Computed values

Within r²SCAN+U, Na2NiPd2O6 (C2/m) is found to have an electron effective mass of 2.20 m_0.
Within r²SCAN+rVV10, AgHg2I (R3m) is found to have an electron effective mass of 0.67 m_0.
Within r²SCAN, batisite (Na2BaTi2Si4O14) (Ima2) is found to have an electron effective mass of 18.00 m_0.
Within TM, Cs2PdH2 (I4/mmm) is found to have an electron effective mass of 0.37 m_0.
Within HSE06, ScSeF (Cmcm) is found to have an electron effective mass of 3.13 m_0.
Ca2MgPAs (Cmc21) was studied in PBEsol, where its electron effective mass equals 0.34 m_0.
SrInGaF6 (P312) was studied in r²SCAN, where its electron effective mass equals 0.70 m_0.
Bi2Sn3S8 (C2/m) was studied in r²SCAN+rVV10, where its electron effective mass equals 0.71 m_0.
CsNaZn2P2 (P-3m1) was studied in r²SCAN, where its electron effective mass equals 0.48 m_0.
SrCaMo2O8 (I-4) was studied in r²SCAN, where its electron effective mass equals 2.75 m_0.
Within r²SCAN+rVV10+SOC, Cu4Zn2Si2Se7S (Pm) is found to have an electron effective mass of 0.15 m_0.
Cs2TlIrCl6 (Fm-3m) was studied in r²SCAN+rVV10, where its electron effective mass equals 0.51 m_0.